First-principles data

HSE06 with spin–orbit coupling run on CdSe0.125Te0.875/Zn0.25Cd0.75Te heterojunction on a (110) MgTe substrate finished: electron barrier from the first layer into the second = 0.210 eV, hole barrier from the first layer into the second = -0.0481 eV, calculated first layer's gap = 1.17 eV, calculated second layer's gap = 1.33 eV
HSE06 with spin–orbit coupling run on AlAs0.0625Sb0.9375/In0.875Al0.125As heterojunction on a (001) GaSb substrate finished: electron barrier from the first layer into the second = -1.242 eV, hole barrier from the first layer into the second = 0.189 eV, calculated first layer's gap = 1.502 eV, calculated second layer's gap = 0.448 eV
HSE06 with spin–orbit coupling run on GaAs0.1875P0.8125/AlP heterojunction on a (001) GaP substrate finished: electron barrier from the first layer into the second = -0.592 eV, hole barrier from the first layer into the second = 0.754 eV, calculated first layer's gap = 2.042 eV, calculated second layer's gap = 2.204 eV
HSE06 with spin–orbit coupling run on GaAs/AlAs0.875Sb0.125 on GaAs(001) finished: electron barrier from the first layer into the second = 0.031 eV, hole barrier from the first layer into the second = 0.289 eV, calculated first layer's gap = 1.304 eV, calculated second layer's gap = 1.624 eV
HSE06 with spin–orbit coupling run on In0.75Al0.25P/InAs0.4375P0.5625 heterojunction on a (001) AlP0.3125Sb0.6875 substrate finished: electron barrier from the first layer into the second = -0.525 eV, hole barrier from the first layer into the second = -0.222 eV, calculated first layer's gap = 1.631 eV, calculated second layer's gap = 0.885 eV
HSE06 with spin–orbit coupling run on Ge0.875Sn0.125/Ge0.90625Sn0.09375 heterojunction on a (001) Ge substrate finished: electron barrier from the first layer into the second = 0.0198 eV, hole barrier from the first layer into the second = 0.0559 eV, calculated second layer's gap = 0.459 eV
a dielectric-dependent hybrid with spin–orbit coupling run on K0.5Na0.5Nb0.5Sb0.5O3/PbHf0.5Ti0.5O3 heterojunction on a (001) K0.5Na0.5Nb0.5Sb0.5O3 substrate (remark: this method failed a lab check: barrier for electrons) finished: electron barrier from the first layer into the second = -0.331 eV
HSE06 with spin–orbit coupling run on InP/In0.5625Ga0.4375As0.75P0.25 heterojunction on a (001) InP substrate finished: electron barrier from the first layer into the second = -0.214 eV, hole barrier from the first layer into the second = -0.370 eV, calculated first layer's gap = 1.384 eV, calculated second layer's gap = 0.799 eV
HSE06 with spin–orbit coupling run on GaAs0.6875Sb0.3125/AlAs heterojunction on a (001) GaAs substrate finished: electron barrier from the first layer into the second = -0.00422 eV, hole barrier from the first layer into the second = 1.07 eV, calculated first layer's gap = 0.909 eV, calculated second layer's gap = 1.97 eV
HSE06 with spin–orbit coupling run on Al0.1875Ga0.8125As0.75P0.25/Al0.625Ga0.375As heterojunction on a (110) GaAs substrate finished: electron barrier from the first layer into the second = 0.101 eV, hole barrier from the first layer into the second = 0.159 eV, calculated first layer's gap = 1.692 eV, calculated second layer's gap = 1.952 eV
HSE06 with spin–orbit coupling run on CdS/Hg0.125Mg0.875Se on InP(001) finished: electron barrier from the first layer into the second = 0.615 eV, hole barrier from the first layer into the second = -0.076 eV, calculated first layer's gap = 2.092 eV, calculated second layer's gap = 2.630 eV
HSE06 with spin–orbit coupling run on Ge/ZnS0.375Se0.3125Te0.3125 heterojunction on a (110) GaAs substrate (remark: this method failed a lab check: barrier for electrons) finished: electron barrier from the first layer into the second = 0.143 eV
HSE06 with spin–orbit coupling run on In0.6875Al0.3125As/ZnTe on InAs(110) (remark: this method failed a lab check: barrier for electrons) finished: electron barrier from the first layer into the second = 1.273 eV
HSE06 with spin–orbit coupling run on Hg0.5Cd0.3125Mg0.1875Se/GaSb heterojunction on a (110) GaSb substrate (remark: this method failed a lab check: barrier for electrons) finished: electron barrier from the first layer into the second = 0.848 eV
HSE06 with spin–orbit coupling run on InP/In0.75Ga0.25As0.4375P0.5625 heterojunction on a (001) InP substrate finished: electron barrier from the first layer into the second = -0.155 eV, hole barrier from the first layer into the second = -0.230 eV, calculated first layer's gap = 1.38 eV, calculated second layer's gap = 0.999 eV
HSE06 with spin–orbit coupling run on InAs0.125Sb0.875/In0.5625Ga0.4375Sb on In0.5625Ga0.4375Sb(110) finished: electron barrier from the first layer into the second = 0.059 eV, calculated second layer's gap = 0.176 eV
a dielectric-dependent hybrid with spin–orbit coupling run on Sr0.5Pb0.5TiO3/CaZr0.5Ti0.5O3 on K0.5Na0.5TaO3(001) (remark: this method failed a lab check: barrier for electrons) finished: electron barrier from the first layer into the second = 0.974 eV
HSE06 with spin–orbit coupling run on CdS0.125Te0.875/CdTe on CdTe(001) finished: electron barrier from the first layer into the second = 0.185 eV, hole barrier from the first layer into the second = -0.017 eV, calculated first layer's gap = 1.099 eV, calculated second layer's gap = 1.266 eV
HSE06 with spin–orbit coupling run on In0.375Ga0.625As0.3125Sb0.6875/In0.375Al0.5625Ga0.0625As0.3125Sb0.6875 heterojunction on a (001) In0.625Al0.375As substrate finished: electron barrier from the first layer into the second = 0.563 eV, hole barrier from the first layer into the second = 0.205 eV, calculated first layer's gap = 0.371 eV, calculated second layer's gap = 1.14 eV
HSE06 with spin–orbit coupling run on In0.5625Al0.4375As/InP on In0.5625Al0.4375As(001) finished: electron barrier from the first layer into the second = -0.139 eV, hole barrier from the first layer into the second = 0.207 eV, calculated first layer's gap = 1.29 eV, calculated second layer's gap = 1.35 eV
HSE06 with spin–orbit coupling run on AlSb/Al0.4375Ga0.5625As0.0625Sb0.9375 on GaSb(001) finished: electron barrier from the first layer into the second = -0.133 eV, hole barrier from the first layer into the second = -0.214 eV, calculated first layer's gap = 1.456 eV, calculated second layer's gap = 1.109 eV
HSE06 with spin–orbit coupling run on Si0.875Sn0.125/Si heterojunction on a (001) Ge substrate finished: electron barrier from the first layer into the second = -0.286 eV, hole barrier from the first layer into the second = 0.121 eV, calculated second layer's gap = 0.469 eV
HSE06 with spin–orbit coupling run on Si0.03125Ge0.96875/Si heterojunction on a (001) Si0.375Ge0.625 substrate finished: electron barrier from the first layer into the second = -0.706 eV, hole barrier from the first layer into the second = 0.689 eV, calculated first layer's gap = 0.729 eV, calculated second layer's gap = 0.711 eV
a dielectric-dependent hybrid with spin–orbit coupling run on β-Ga2O3/β-Al0.75In0.25GaO3 heterojunction on a (010) β-Al0.75In0.25GaO3 substrate finished: electron barrier from the first layer into the second = 0.518 eV, calculated first layer's gap = 5.050 eV, calculated second layer's gap = 5.548 eV